DFT-r2SCAN run on MgRuRhGe (F-43m) finished: real dielectric function ε1(633 nm) = 5.8, imaginary part of the dielectric function at 633 nm = 15
DFT-r2SCAN run on CsTlTiO3 (Cmcm, #63) finished: hole mass along the a-axis = 1.1 m_0, hole effective mass along the c axis = 3.7 m_0, hole effective mass along the b axis = 10 m_0
DFT-r2SCAN run on TaNbMn2 (P4/mmm), (001) surface, ending in Nb over Mn finished: E_vac − EF = 4.34 eV
r2SCAN+rVV10 with HSE06 band edges run on Al2O3(0001) (corundum structure)/Au(111) interface finished: Schottky barrier Φn = 5.96 eV [experiment: Au on Al2O3 (amorphous): Schottky barrier for electrons = 4.1 eV (ALD film on (100) Si, not crystallized, internal photoemission)]
DFT-r2SCAN run on CrMnAs (P4/nmm, #129) finished: Mn quadrupolar coupling constant CQ (absolute value) = 28.0 MHz, highest nuclear quadrupole resonance frequency of manganese = 8.23 MHz, main component Vzz of the EFG tensor at As = -3.40 ×10²¹ V/m², As-site field-gradient asymmetry parameter = 0.77, As quadrupolar coupling constant CQ (absolute value) = 25.5 MHz, highest nuclear quadrupole resonance frequency of arsenic = 14.0 MHz
r2SCAN+rVV10 run on Cmcm SnSe(010) on P42/mnm MgF2(100) finished: interfacial work of separation = 0.25 J/m^2, shortest film–substrate distance = 3.00 Å, interface dipole = -0.18 eV
DFT-r2SCAN run on ordered ScTa0.5Nb0.5N2 (R3m, #160), superlattice, 1/1 stacking finished: formation energy from the elements = -1.77 eV/atom
DFT-r2SCAN run on SrYPt2P2 (P-3m1, #164) finished: main component Vzz of the EFG tensor at P = -4.29 ×10²¹ V/m², P-site field-gradient asymmetry parameter = 0.00
DFT-r2SCAN run on Ca2CuZn2P3 (P6_3/mmc, #194), neutral P vacancy, 4f (1/3, 2/3, z) with z = 0.07, P-rich chemical potentials finished: defect formation energy (no ionic relaxation) = 3.64 eV, net magnetic moment change Δμ = 1 μ_B
DFT-r2SCAN run on BaPdAlIn (R3m, #160) finished: theoretical band gap Eg = 0.00 eV
r2SCAN+rVV10 shifted to the HSE06 gap run on Rb4AuBrCl2 (I4/mmm, #139) finished: direct optical absorption onset E_onset at 1 μm⁻¹ = 4.37 eV, theoretical absorption onset energy minus bandgap = 0.14 eV, direct optical absorption onset E_onset at 10 μm⁻¹ = 4.42 eV, direct optical absorption coefficient α at λ = 589 nm = 0.00 per μm, ideal solar conversion efficiency of a 0.5 micron thick PV cell without phonon-assisted absorption = 0.0 %
MS-B86bl run on CsVCl6 (F-43m, #216) (remark: doubtful) finished: mh* (harmonic average over directions) = 6.273 m_0
r2SCAN+rVV10 run on a-Zn0.4Al0.31Ga0.29O1.3 (remark: a learned potential made the glass) finished: isochoric specific heat capacity from harmonic phonons at 500 K = 0.666 J/(g K), isochoric specific heat capacity from harmonic phonons at 600 K = 0.692 J/(g K)
DFT-r2SCAN run on Mn2FeGe (110) (F-43m, #216), Mn2FeGe-terminated, with Mn2FeGe beneath finished: E_vac − EF = 4.45 eV
r2SCAN+rVV10 run on La4As2Cl3 (P-3m1, #164) finished: DOS at EF = 0.47 per eV per atom
r2SCAN and r2SCAN+rVV10 run on K2AuSb (Cmcm, #63) finished: electronic part of the relative permittivity (εel) = 6.99, vibrational part of the static dielectric constant = 4.74, real part of the refractive index = 2.64, linear birefringence = 0.735, sub-gap reflectivity R = 0.203, clamped-ion polarisability = 20.9 Å³ per formula unit